Simulation summary

Task: estimate the r²SCAN result for Mg3(AsO4)2 [I-4].
Answer: As 4s electron count per atom (filled states) 0.5, occupied As 4s band center relative to the valence band maximum -8.30 eV, As 4p electron count per atom (filled states) 1.2, occupied As 4p band center relative to the valence band maximum -4.67 eV, O 2p electron count per atom (filled states) 5.2 and occupied O 2p band center relative to the valence band maximum -2.32 eV

Q: What does r2SCAN+D3(BJ) give for wurtzite gallium mononitride?
A: The calculated min. direct gap is 2.476 eV.
In the lab, GaN (P63mc) shows a band gap of 3.45 eV (298 K, direct).

Q: What does r2SCAN+rVV10 give for LiAgNpCl6 [P-31c]?
A: The E(VB) − E(VB−1) in the spin channel of the valence-band maximum is 0.01 eV.

Task: estimate the r²SCAN result for Ho5NiPb3 [P63/mcm].
Answer: mean Bader charge on holmium atoms 1.42 e, mean Bader charge on nickel atoms -1.56 e and mean Bader charge on lead atoms -1.84 e

Q: What does r2SCAN+rVV10 give for C3H10ClNO3 [P212121, orthorhombic]?
A: The magnitude of e²qQ/h at the Cl site is 3.09 MHz and the highest Cl NQR frequency is 1.71 MHz.

Q: What does r²SCAN give for SrInGa3 [Cmcm, orthorhombic]?
A: The electronic DOS at the Fermi energy is 0.29 per eV per atom.

Task: estimate the r²SCAN result for chalcopyrite BeSiAs2 [I-42d, tetragonal].
Answer: average volume per atom 18.9 Å³/atom

Task: estimate the r²SCAN result for ZrRhPtCu [Pmmm, orthorhombic].
Answer: second-order elastic constant C44 118 GPa, second-order elastic constant C55 108 GPa and second-order elastic constant C66 94.1 GPa

Q: What does r²SCAN give for Ru2GeSi [P4/mmm]?
A: The ε_2^inter(3 eV) is 21 and the ε_2^inter(5 eV) is 6.3.

Task: estimate the r²SCAN result for ZrSiS4 [I41/amd, tetragonal] (at 1 gigapascals).
Answer: average volume per atom 21.0 Å³/atom

Q: What does r²SCAN give for YbAuIn (0001) [P-62m, hexagonal] (top layer Au2In3, then Yb3Au)?
A: The work function is 4.17 eV.

Task: estimate the r²SCAN result for CaRu2C2 [Fddd, orthorhombic].
Answer: second-order elastic constant C11 272 GPa, second-order elastic constant C12 182 GPa, second-order elastic constant C13 191 GPa, second-order elastic constant C22 314 GPa, second-order elastic constant C23 117 GPa and second-order elastic constant C33 284 GPa

Task: estimate the DD-r2SCANH with spin-orbit coupling result for Cs5SnP3 [P21/c].
Answer: minimum direct energy gap less the fundamental gap with the dielectric-dependent hybrid DD-r²SCANH 0.04 eV

Task: estimate the GGA-PBEsol result for the neutral As vacancy (V_As) in CoNiAs [Pnma, orthorhombic] (24 atoms per supercell).
Answer: DOS within ~0.4 eV of E_F 0.889 states/eV per atom, spin polarisation near the Fermi level -28.43 %, total spin magnetic moment of the cell 3.509 μ_B and largest local magnetic moment (spin contribution) 1.004 μ_B

Q: What does r2SCAN+rVV10 give for (P3N5H5Cl4)(P2O2NCl4) [P-1, triclinic]?
A: The shortest N–H distance is 1.02 Å, the shortest P–O distance is 1.48 Å, the shortest P–N distance is 1.56 Å and the shortest P–Cl distance is 1.99 Å.

Q: What does r²SCAN give for HfZr2Ni2Pd2As4 [Pm, monoclinic]?
A: The plasma frequency is 0.99 eV, the r.m.s. Fermi speed is 2.40 ×10⁵ m/s, the resistivity–mean free path product (ρλ) is 127 ×10⁻¹⁶ Ω m², the ω_p,min is 0.75 eV, the plasma frequency along the direction where it is highest is 1.14 eV and the ρλ along the most favorable axis is 93.2 ×10⁻¹⁶ Ω m².

Q: What does r2SCAN+rVV10 give for orthorhombic YSi(001) on hexagonal BeO(10-10)?
A: The d_min (film–substrate) is 2.43 Å and the interfacial dipole is 0.40 eV.

Task: estimate the r2SCAN + SOC result for NbNiAs [Pnma, orthorhombic] (remark: The undoped crystal's own electrons and holes change the coefficient by 10 μV/K or more up to 10²¹ per cm³ at 300 K, up to 10²¹ at 600 K and up to 10²¹ at 900 K, and the second set's often at heavier doping and lower temperature too. Those values, of which some even have their sign reversed, hang on the overlap, and on giving electrons and holes the same relaxation time. r2SCAN can close a real gap. HSE06 gives these bands no gap).
Answer: σ/τ at zero doping and T = 300 K 77 ×10¹⁸ per Ω m s, σ/τ at zero doping and T = 600 K 93 ×10¹⁸ per Ω m s and σ/τ at zero doping and T = 900 K 110 ×10¹⁸ per Ω m s

Q: What does r2SCAN+rVV10 and r2SCAN give for InAl3Te4 [P63mc] (remark: signs depend on the cell's orientation)?
A: The piezoelectric stress constant (e15) is -0.03 C m⁻², the piezoelectric stress constant (e31) is -0.02 C m⁻² and the piezoelectric stress constant (e33) is -0.09 C m⁻².

Q: What does r²SCAN give for ZnO [F-43m]?
A: The ρ_calc is 5.73 g/cm^3, the energy above the convex hull of competing phases is 9 meV atom⁻¹ and the E_coh is 3.78 eV per atom.
In the lab, ZnO (P63mc) shows a cohesive energy of 174 kcal/mol, or 3.77 eV per atom (four-coordinate structure). In the lab, ZnO (zincite, P63mc) shows a density of 5.61 g/cm³.

Task: estimate the G₀W₀@r2SCAN result for beta-diboron trioxide.
Answer: calculated difference between the direct and fundamental G0W0 band gaps without excitonic effects 0.26 eV

Q: What does r²SCAN give for La6Al2CO [Fm-3m, cubic]?
A: The electronic DOS at the Fermi energy is 0.48 per eV per atom.

Task: estimate the r²SCAN result for LiSmS2 [R-3m, rhombohedral] (under +1.12% shear between [0001] and [11-20]).
Answer: DOS within ~0.2 eV of E_F 0.588 states/eV per atom, Fermi velocity averaged over the Fermi surface 0.739 10⁵ m/s, spin polarisation near the Fermi level 100 % and largest local magnetic moment (spin contribution) 4.946 μ_B

Q: What does r2SCAN+rVV10 give for KPb2PuBr8 [P2/m]?
A: The formation energy from the elements is -1.46 eV per atom.

Q: What does r2SCAN+rVV10 give for Rh2Al2Bi [C2/m, monoclinic]?
A: The ρ_calc is 8.93 g/cm^3, the energy above the convex hull of competing phases is 58 meV atom⁻¹, the E_coh is 5.20 eV per atom and the N(E_F) is 0.23 per eV per atom.

Q: What does r²SCAN give for Ba(N3)2 [P21/m]?
A: The √⟨u_a²⟩ of Ba at 298 K is 0.114 Å, the r.m.s. amplitude of vibration of barium parallel to the b axis at 298 K is 0.108 Å, the root mean square atomic displacement (Ba, ∥ c, 298 K) is 0.118 Å, the √⟨u_a²⟩ of N at 298 K is 0.145 Å, the r.m.s. amplitude of vibration of nitrogen parallel to the b axis at 298 K is 0.151 Å and the root mean square atomic displacement (N, ∥ c, 298 K) is 0.137 Å.

Q: What does r2SCAN+rVV10 give for rhombohedral MoS2(0001) on cubic SrTiO3(100)?
A: The work of separation is 0.507 J m⁻², the d_min (film–substrate) is 2.85 Å and the interfacial dipole is -0.163 eV.

Task: estimate the GGA-PBEsol result for SbGa3NAs3 [Pm].
Answer: bulk elastic modulus 61 GPa

Q: What does r²SCAN give for PtAuF6 [P-1]?
A: The valence band effective density of states N_v at 300 K is 5.7e+20 cm⁻³, the E(VB) − E(VB−1) in the spin channel of the valence-band maximum is 0.00 eV and the depth of the opposite-spin valence-band top below the VBM is 0.15 eV.

Q: What does r2SCAN+rVV10 give for C12H17ClN3O6 [Fdd2, orthorhombic]?
A: The E_above_hull is 508 meV atom⁻¹, the E_coh is 4.36 eV per atom and the ρ_calc is 1.56 g/cm^3.

Task: estimate the r2SCAN+rVV10 result for tantalum disulphide (TaS2) [P-62c, hexagonal].
Answer: interlayer sliding barrier 0.40 meV/Å² and barrier height for layer gliding (at the higher-barrier gap where there are two) 0.40 meV/Å²

Task: estimate the DD-RSH-CAM result for the Ag vacancy (V_Ag) in kesterite Ag2ZnGeSe4 (Wyckoff site 2c, atomic coordinates 0, 0.5, 0.25) (remark: further charges may be stable).
Answer: trap level E_t − E_v (+1/-1) 0.10 eV and trap depth E_c − E_t (+1/-1) 1.57 eV